{"compound": "P63/mmc WS2(0001) on Pm-3m KMgF3(100)", "method": "r2SCAN+rVV10 with HSE06 band edges", "ΔEv (WS2 relative to KMgF3) [eV]": 3.63, "ΔEc (WS2 relative to KMgF3) [eV]": -4.66}
{"compound": "Mo2Tc", "space_group": "P-3m1, trigonal", "system": "(21-32) slab", "method": "r2SCAN+rVV10", "γ_surf [J/m²]": 3.34}